formula & method & remark & dielectric film density [g/cm³] & optical dielectric constant of the insulator \\
\hline
Y0.6Ge0.4O1.7 on GaN & r2SCAN & a learned potential made the glass & 4.71 & 3.37 \\
Ta0.6Zn0.4O1.63N0.18 on Ge & r2SCAN & a learned potential made the glass; this method failed its lab check & 7.014 & 4.256 \\
Si0.9Y0.1O1.95 on GaN & r2SCAN & a learned potential made the glass & 2.461 & 2.251 \\
Y0.8Ga0.2O0.91N0.39 on 4H-SiC & r2SCAN & a learned potential made the glass & 5.003 & 4.479 \\
Dy0.6In0.4O1.5 on 4H-SiC & r2SCAN & a learned potential made the glass & 7.647 & 3.996 \\
B0.9Ti0.1O1.55 on GaN & r2SCAN & a learned potential made the glass & 1.67 & 2.12 \\
amorphous Al0.5Hf0.5O1.07N0.46 on GaN & r2SCAN & a learned potential made the glass & 6.771 & 4.158 \\
LaO0.91N0.39 on InGaAs2 & r2SCAN & a learned potential made the glass; this method failed its lab check & 5.761 & 4.998 \\
SixHf1−xO2 (x = 0.9) on 1L WS2 & r2SCAN & a learned potential made the glass; this method failed its lab check & 2.778 & 2.253 \\
Al0.6Hf0.4O1.46N0.16 on GaN & r2SCAN & a learned potential made the glass & 5.825 & 3.468 \\